Calculated properties

Crystal	Method	N(E) within ~0.2 eV of EF [states/eV per atom]	Average band velocity magnitude at EF [10⁵ m/s]
D022 TaAl3	GGA-PBE	0.164	3.464